First-principles data

Crystal & Symmetry & Functional & Total magnetic moment [μB/formula unit] \\
\hline
monoclinic AgCrOF$_{5}$ & Cm, No. 8 & r2SCAN meta-GGA & 0.00 \\